Calculated properties

Task: estimate the hybrid DFT (HSE06) result for Ga4CdMgS8 [P-4].
Answer: calculated VBM–CBM gap 3.55 eV

Q: What does hybrid DFT (HSE06) give for ordered Ga0.2Al0.8P [Imm2] (at the lattice parameters of GaAl4As5)?
A: The calculated VBM–CBM gap is 2.47 eV.

Q: What does hybrid DFT (HSE06) give for CsMgCo2Br8 [P-1]?
A: The calculated VBM–CBM gap is 0.23 eV.

Task: estimate the DFT (r2SCAN) result for Ga6IrBa2 [P-3m1].
Answer: calculated VBM–CBM gap 0.00 eV